Simulation summary

At the r²SCAN level, tetragonal LaNiRhAsP (space group P4/nmm, tetragonal) shows a band centre from the Fermi level (filled shells, P 3p) of -4.52 eV.
At the r2SCAN with HSE06 band edges level, the point defect H_i in orthorhombic BaLa2O4 (space group Pnma, orthorhombic) (remark: further charges may be stable) shows a transition level above valence band (+1/-1) of 3.21 eV and a transition level below conduction band (+1/-1) of 1.33 eV.
At the rSCAN level, CsLaSi2O6 (space group P4/mmm) (remark: doubtful) shows a hole mass (harmonic mean over directions) of 0.951 m_e.
At the r2SCAN and HSE06 level, α-Li2MnSnS4 shows an elastic constant (C11) of 64.8 GPa, an elastic constant (C12) of 31.2 GPa, an elastic constant (C13) of 25.9 GPa, an elastic constant (C22) of 56.7 GPa, an elastic constant (C23) of 24.7 GPa and an elastic constant (C33) of 70.7 GPa.
According to r²SCAN, orthorhombic TaNbMo2B4 (space group Amm2, orthorhombic) has a quadrupole coupling size (Nb) of 6.30 MHz, a highest NQR line (Nb) of 1.05 MHz, a field gradient Vzz (Mo) of -2.78 ×10²¹ V/m², a field gradient's asymmetry (Mo) of 0.99, a quadrupole coupling size (Mo) of 1.48 MHz and a highest NQR line (Mo) of 0.393 MHz.
According to r²SCAN, Ti2PtGa (space group P4/mmm) has a volume of 16 Å³ per atom.
According to r2SCAN with HSE06 band edges, the point defect C_O in epsilon-Bi2O3 (space group Pccn, orthorhombic) (site 8e at 0.13 0.06 0.83) (remark: further charges may be stable) has a zero phonon line (hole capture at charge -2) of 2.17 eV, a relaxation energy (hole capture at charge -2) of 0.66 eV, a mean phonon energy (hole capture at charge -2) of 38 meV, a lower bound on the Huang Rhys factor (hole capture at charge -2) of 17.6, a classical barrier to nonradiative capture (hole capture at charge -2) of 0.86 eV and an emission peak if radiative (hole capture at charge -2) of 1.51 eV.
According to HSE06, the point defect Si_Al in orthorhombic AgAlTeSe (space group I212121, orthorhombic) has a transition level above valence band (+1/-1) of 1.80 eV and a transition level below conduction band (+1/-1) of 0.27 eV.
According to MACE-MPA-0 (machine-learned potential), hexagonal Sc2HfZn6 (space group P6/mmm, hexagonal) has an elastic constant C44 of 48.88 GPa, a Poisson's ratio (Hill average) of 0.225, a longitudinal speed of sound in a polycrystal of 4.703 km/s, a transverse speed of sound in a polycrystal of 2.802 km/s and an elastic Debye temperature of 357.9 K.
At the r²SCAN level, orthorhombic LaGaOSe2 (space group Pca21, orthorhombic) (remark: signs depend on the cell's orientation) shows an electrons' part of the Pockels coefficient (r33) of 1.68 pm/V, an electrons' part of the Pockels coefficient (r42) of -0.47 pm/V, an electrons' part of the Pockels coefficient (r51) of -0.42 pm/V, an electrons' part of the Pockels coefficient (r13) of -0.44 pm/V and an electrons' part of the Pockels coefficient (r23) of -0.46 pm/V.
At the r2SCAN+rVV10 level, monoclinic C8H9NO6 (space group Pc, monoclinic) shows a field gradient Vzz (N) of 2.63 ×10²¹ V/m², a field gradient's asymmetry (N) of 0.65, a quadrupole coupling size (N) of 1.30 MHz and a highest NQR line (N) of 1.18 MHz.
According to r2SCAN+rVV10, RuBi4Br2 (space group C2/m) has a field gradient Vzz (Ru) of -3.69 ×10²¹ V/m², a field gradient's asymmetry (Ru) of 0.51, a quadrupole coupling size (Ru) of 41.0 MHz and a highest NQR line (Ru) of 11.8 MHz.
According to r2SCAN+rVV10, rhombohedral La2Ga2As (space group R-3m, rhombohedral) has a density of 6.31 g/cm³, an energy above competing phases of 15 meV/atom, a cohesive energy of 4.72 eV/atom and a states at Fermi level of 0.45 per eV per atom.
According to r²SCAN, Hf2ZrPd4Sb4 (space group I-42m) has a distance to the next valence band of 0.00 eV.
According to GGA-PBEsol, Mo2IrRh (space group P4/mmm) has a formation energy of -0.3 eV per atom.
At the r2SCAN+U level, orthorhombic Mn2O(PO4) (space group Pnma, orthorhombic) shows an elastic constant (C44) of 65.9 GPa, an elastic constant (C55) of 39.5 GPa and an elastic constant (C66) of 34.5 GPa.